RbLiWO4 (space group #82), -1.2% uniaxial strain parallel to [001] by DFT-HSE06 → minimum optical phonon frequency ω_min at the Γ point (imaginary modes negative) 63.35 cm-1
RbKCaSnO4 (space group #10), -1.5% isotropic strain within the (001) plane by DFT-PBEsol → minimum optical phonon frequency ω_min at the Γ point (imaginary modes negative) 77.55 cm-1, average high-frequency dielectric constant 3.725, static refractive index n(0) averaged over directions 1.930